Crystal & Symmetry & Theory & Unit cell volume [Å³] & Number of atoms in the cell \\
\hline
CaRhSn & P4/nmm, No. 129 & PBEsol & 135.5 & 6 \\